Computed values

Task: estimate the r²SCAN0 result for BCs2N2O4Y3 (R-3m).
Answer: total spin moment 0.00 μB per formula unit

Task: estimate the r2SCAN result for YCoAs2 (P4/nmm).
Answer: total spin moment 0.00 μB per formula unit

Q: What does r²SCAN+rVV10 give for Cu2S2V (P-1) (remark: the magnetic order is undecided)?
A: The total spin moment is 1.9 μB per formula unit.

Task: estimate the r2SCAN result for CSeY2 (P63/mmc).
Answer: total spin moment 0.00 μB per formula unit

Task: estimate the r2SCAN result for Ba3InO9Rh2 (P63/mmc).
Answer: total spin moment 0.00 μB per formula unit

Q: What does PBEsol give for Hf2CP (P63/mmc)?
A: The total spin moment is 0.00 μB per formula unit.

Q: What does r2SCAN give for Cu2MgO4 (R-3m)?
A: The total spin moment is 0.00 μB per formula unit.

Q: What does PBEsol+SOC give for CuMn3Pt12 (P4/mmm) (remark: another spin order may be lower)?
A: The total spin moment is 12.60 μB per formula unit.